Simulation summary

Calculations on a defect pair of an yttrium-on-lanthanum substitution and a germanium-on-lanthanum substitution in hexagonal lanthanum oxide with PBE0 (remark: Ge_La–Y_La(-1) has rearranged away from the named sites; the host may rearrange around Ge_La–Y_La(-1); the host may rearrange around Ge_La–Y_La(-3)) yield a transition level above valence band (-1/-3) of 4.88 eV.
Calculations on a cadmium-on-gallium substitution (site 1 of 2) in ScIn₂Ga₂N₅ [No. 160] (on 1 of 6 sublattice sites) with HSE12s yield a computed widest gap near the Fermi level of 0.868 eV, a computed gap between filled and empty levels of 0.378 eV, a net spin moment of the cell of 1 μB and a largest spin moment on one atom of 0.496 μB.
With r2SCAN+rVV10, we obtain for RbNaInCl₃ [No. 11] an electron density of states mass of 1.4 m_e, an effective density of conduction states at 300 K of 4.1e+19 per cm³, a distance to the next conduction band of 0.31 eV, a hole mass of 15 m_e, a hole density of states mass of 15 m_e and an effective density of valence states at 300 K of 1.5e+21 per cm³.
With DFT (r2SCAN), we obtain for Ba₃Mn₄Zn₄As₄Te₅ [No. 115] a density of 5.66 g/cm³, an energy above competing phases of 30 meV/atom and a cohesive energy of 3.29 eV/atom.
Calculations on Bi3AsS6 [R3m] with rVV10 yield a lowest optical phonon at the zone centre (negative if imaginary) of -61.48 cm⁻¹.
With r2SCAN+U, we obtain for CaCoSi2O6 [C2/c] a bulk modulus of 119 GPa.
Calculations on V₄Co₅As₅ [No. 82] with DFT (r2SCAN) yield a highest phonon frequency of 380 cm-1, a highest longitudinal phonon frequency at gamma of 380 cm-1, a mean phonon frequency of 240 cm-1, a Debye temperature of the mean phonon frequency of 460 K, a widest phonon gap of 0 cm-1 and a zero point energy of 44.6 meV/atom.
Calculations on a tantalum-on-tungsten substitution in BaWO₄ (barium tungstate) [No. 14] (4e Wyckoff site, (x, y, z) = (0.01, 0.16, 0.42)) with hybrid DFT (HSE06) yield a transition level above valence band (+2/+1) of 0.88 eV, a transition level below conduction band (+2/+1) of 4.25 eV, a transition level above valence band (+1/-1) of 1.40 eV and a transition level below conduction band (+1/-1) of 3.73 eV.
With DFT (r2SCAN), we obtain for Rb₂Ag₂TiSe₄ [No. 21] a formation energy of -1.09 eV per atom.
Calculations on Cs₂H [No. 136] with DFT (r2SCAN) yield a largest atomic moment of 0.05 μB, a magnetisation of 0.06 T and a size of the spin polarisation at Fermi level of 15 %.
Calculations on SrLaGa2 [P21/m] with MACE-MPA-0 (machine-learned potential) yield a volume of 29.9 Å³ per atom.
Calculations on PdIn₂ [No. 70] with DFT (r2SCAN) yield a resistivity times mean free path along worst axis of 20.1 ×10⁻¹⁶ Ω m².
With r2SCAN+rVV10, we obtain for Cs₃RbK₂Cl₆ [No. 12] an electrons per atom (filled shells, Cs 5p) of 6.0, a band centre from the valence band top (filled shells, Cs 5p) of -5.88 eV, an electrons per atom (filled shells, Rb 4p) of 6.0, a band centre from the valence band top (filled shells, Rb 4p) of -8.11 eV, an electrons per atom (filled shells, K 3p) of 6.0 and a band centre from the valence band top (filled shells, K 3p) of -10.87 eV.
With DFT (r2SCAN), we obtain for the (001) surface plane of Li₂Cu₂TeO₆ [No. 12] (terminated by a half layer of Li over 2 O, pattern: 2 of 2 that end so) a surface energy of 0.60 J/m².
Calculations on ScPtAu [No. 107] with MS-PBEl yield a density of states within about 0.4 eV of the Fermi level of 0.468 states/eV per atom.
With r2SCAN+rVV10, we obtain for BaSrPtGa [No. 160] a states at the Fermi level of 1.05 per eV per atom.
Calculations on CsScNpS₅ [No. 63] with hybrid DFT (HSE06) yield a computed least direct gap of 1.88 eV.
Calculations on TiGa2 [I41/amd] with DFT (r2SCAN) yield a resistivity at 300 K (a) of 18 μΩ cm and a resistivity at 300 K (c) of 30 μΩ cm.
With HSE06+D3(BJ), we obtain for ZrTi2Se6 [C2/m] (+1% biaxial strain in the (001) plane) (remark: doubtful) a computed band gap of 0.26 eV.
With DFT (r2SCAN), we obtain for La₃Ni₂RhPt₆ [No. 166] a largest spin moment within a sphere of 0.53 μB.
Calculations on GdTe₂ (gadolinium ditelluride) [No. 129] (uniaxial strain ∥ [001]: +2%, transverse dimensions constant) with DFT (PBEsol) yield a mean distance to the nearest neighbour of 3.185 Å, a shortest distance from Gd to its first shell of neighbours of 3.227 Å and a longest distance from Gd to its first shell of neighbours of 3.290 Å.
Calculations on B₃AsO₆ [No. 15] with DFT (r2SCAN) yield a mean Bader basin volume (B) of 1.4 Å³, a mean Bader basin volume (As) of 14.1 Å³ and a mean Bader basin volume (O) of 14.0 Å³.
With DFT (r2SCAN), we obtain for Be2TeS [I-42d] (at 600 K) a cubic forces at classical thermal displacements percent of harmonic of 23, a four phonon percent of heat carrying phonons scattering of 8 and a tunnelling percent of conductivity of 1.
Calculations on CsCuGaF₆ [No. 74] with DFT (r2SCAN) yield a volume of 15.1 Å³ per atom.
Calculations on MgPtGe [No. 62] with DFT (r2SCAN) yield a states at the Fermi level per eV per atom of its element (Pt 5d) of 0.20, a states at the Fermi level per eV per atom of its element (Ge 4s) of 0.058 and a states at the Fermi level per eV per atom of its element (Ge 4p) of 0.39.
With r2SCAN+rVV10 shifted to the HSE06 gap, we obtain for CsPrTiS₄ [No. 11] (remark: 4f levels left out) an onset of direct absorption at 1 per μm of 3.24 eV, a computed onset above band gap of 0.14 eV, an onset of direct absorption at 10 per μm of 3.48 eV, a direct absorption at 589 nm of 0.00 per μm and an efficiency of an ideal solar cell 0.5 μm thick by direct absorption of 2.6 %.
With DFT (r2SCAN), we obtain for B2 IrAl [No. 221] (T/K = 300) a cubic forces at classical thermal displacements percent of harmonic of 13, a four phonon percent of heat carrying phonons scattering of 19 and a tunnelling percent of conductivity of 0.00.
Calculations on NaMgIn2Cl5 [Cmc21] with r2SCAN+rVV10 yield a mean Bader charge (Na) of 0.88 e, a mean Bader charge (Mg) of 1.74 e, a mean Bader charge (In) of 0.76 e and a mean Bader charge (Cl) of -0.83 e.
With DFT (r2SCAN), we obtain for Li₄Tm₃YS₈ [No. 166] a formation energy of -2.14 eV per atom.
With r2SCAN+rVV10, we obtain for C22H32Cl2Cu2N6O10 [P-1] a mean Bader basin volume (N) of 11.5 Å³, a mean Bader basin volume (H) of 5.5 Å³, a mean Bader basin volume (Cu) of 12.2 Å³, a mean Bader basin volume (C) of 8.9 Å³, a mean Bader basin volume (O) of 16.4 Å³ and a mean Bader basin volume (Cl) of 5.3 Å³.
With r2SCAN+rVV10, we obtain for SrAl2Te2Se2 [Cccm] an electron density of states mass of 0.43 m_e, an effective density of conduction states at 300 K of 7.2e+18 per cm³, a distance to the next conduction band of 0.45 eV, a hole mass of 0.66 m_e, a hole density of states mass of 1.3 m_e and an effective density of valence states at 300 K of 3.5e+19 per cm³.
With DFT (r2SCAN), we obtain for RbK₃Cr₂O₈ [No. 164] an energy above hull of 56 meV/atom, a cohesive energy of 4.45 eV/atom and a density of 2.77 g/cm³.